Computed values

Ba2Pt4AuIn3 (P-4m2) was studied in r2SCAN, where its spectral extent of optical hyperbolicity equals 0.00 eV and its interband ε2 averaged over 800–2500 nm equals 31.
Within r2SCAN, Pt2NiSc3 (P-3m1, #164) is found to have a spectral extent of optical hyperbolicity of 0.00 eV and an interband ε2 averaged over 800–2500 nm of 14.
Ga4Cu3RuY2 (P-4m2, #115) was studied in r2SCAN, where its spectral extent of optical hyperbolicity equals 0.00 eV and its interband ε2 averaged over 800–2500 nm equals 48.
Within r2SCAN, Zn3Ag2Zr (P4/mmm, #123) is found to have a spectral extent of optical hyperbolicity of 0.00 eV and an interband ε2 averaged over 800–2500 nm of 48.
LaPt2GaSi (P4/nmm) was studied in r2SCAN, where its spectral extent of optical hyperbolicity equals 0.00 eV and its interband ε2 averaged over 800–2500 nm equals 37.
Within r2SCAN, Sr2CaPd4In3 (P-4m2) is found to have a spectral extent of optical hyperbolicity of 0.00 eV and an interband ε2 averaged over 800–2500 nm of 32.
AgRhY3 (C2/m, #12) was studied in r2SCAN, where its spectral extent of optical hyperbolicity equals 0.00 eV and its interband ε2 averaged over 800–2500 nm equals 38.
In3Au10Ca4 (Cmce, #64) was studied in r2SCAN, where its spectral extent of optical hyperbolicity equals 0.00 eV and its interband ε2 averaged over 800–2500 nm equals 65.
Within r2SCAN, Pt7MgGe2 (I4/mmm, #139) is found to have a spectral extent of optical hyperbolicity of 0.00 eV and an interband ε2 averaged over 800–2500 nm of 50.
Within r2SCAN+rVV10, La6SbAs3S2 (C2/m, #12) is found to have a spectral extent of optical hyperbolicity of 0.00 eV and an interband ε2 averaged over 800–2500 nm of 1.3.
Within r2SCAN, Co2Fe3 (I4/mmm, #139) is found to have a spectral extent of optical hyperbolicity of 0.00 eV and an interband ε2 averaged over 800–2500 nm of 17.
Within r2SCAN+U, MnAcBaO4 (I4mm, #107) is found to have a spectral extent of optical hyperbolicity of 0.25 eV and an interband ε2 averaged over 800–2500 nm of 3.5.
ordered Ni3Sb0.5As0.5 (P4/mmm, #123) was studied in r2SCAN, where its spectral extent of optical hyperbolicity equals 0.00 eV and its interband ε2 averaged over 800–2500 nm equals 36.